First-principles data

ZrTe5 (Cmcm) by DFT-PBEsol (remark: doubtful: it includes the strain energy of another functional's geometry) => E_form -0.47 eV/atom